Simulation summary

crystal, symmetry, case, theory, result
La2CuInS5, Pnma, at 300 K, DFT-r2SCAN, lattice thermal conductivity 1.3 W/m-K; isotopically pure κph 1.3 W/m-K; phonon thermal conductivity κph in grains of size 100 nm 1.0 W/m-K; thermal diffusivity α (lattice only) 0.71 mm²/s; heat capacity at constant volume (Cv) 1.79 MJ/(m³ K); heat-capacity-weighted anharmonic phonon linewidth as a percentage of frequency 4.6
rhombohedral Ag₃AmSe₃, #148, -, DFT-r2SCAN, Ag-site Vzz -2.75 ×10²¹ V/m²; EFG asymmetry (Ag) 0.62; Se-site Vzz 4.01 ×10²¹ V/m²; EFG asymmetry (Se) 0.59